We ran r2SCAN on ZrNiZn₂ in Pmmn, no. 59 (remark: metallic, and in good metals electrons carry most of the heat) and found that its Pugh's ratio B/G is 2.72, its longitudinal speed of sound is 5.05 km/s, its shear sound velocity is 2.51 km/s, its Debye velocity is 2.81 km/s, its Debye temperature is 338 K and its κ_L,min is 0.91 W/mK.
When SrMg₂Au in Cmcm, no. 63 is calculated with PBEsol + spin-orbit coupling, the phonon energy ħω below which 50% of the resistivity ρ(77 K) arises is 9.5 meV.